Computed values

[PET-MAD-S 1.6 (machine-learned potential)] AlAsPTl [P-4m2, no. 115]: lowest optical-branch frequency at the BZ center (negative for an imaginary mode) = 38.23 cm-1
[PBEsol] Ag₄HfSc [P4/mmm, no. 123]: lowest optical-branch frequency at the BZ center (negative for an imaginary mode) = 87.93 cm-1, phonon-limited basal-plane resistivity at 300 K = 24.02 micro-ohm cm, phonon contribution to the c-axis resistivity at 300 K = 79.55 micro-ohm cm, electron-phonon coupling strength λ = 0.306, mean free path le of conduction electrons at 300 K = 9.109 nm
[PBEsol] Cd₂MgS₂Se [Imm2, no. 44], at 3 GPa: lowest optical-branch frequency at the BZ center (negative for an imaginary mode) = 42.90 cm-1
[Stillinger-Weber (force field)] ordered ZnS₀.₅Se₀.₅ [I-42d, no. 122], +1% biaxial strain parallel to (110): lowest optical-branch frequency at the BZ center (negative for an imaginary mode) = 121.6 cm-1
[LDA] 1T-S₂V [P-3m1, no. 164], [11-20] axis strained uniaxially by +2.4% (remark: doubtful): lowest optical-branch frequency at the BZ center (negative for an imaginary mode) = 251.4 cm-1
[r2SCAN+D3(BJ)] GeSc₂ [P-3m1, no. 164]: lowest optical-branch frequency at the BZ center (negative for an imaginary mode) = 179.9 cm-1
[PBEsol] BiO₆SbZn₂ [R-3, no. 148] (remark: doubtful: two programs disagree under PBEsol): lowest optical-branch frequency at the BZ center (negative for an imaginary mode) = 41.73 cm-1
[PBEsol] RhRu₃Sn₈ [P422, no. 89], +2% biaxial strain parallel to (100): lowest optical-branch frequency at the BZ center (negative for an imaginary mode) = 18.77 cm-1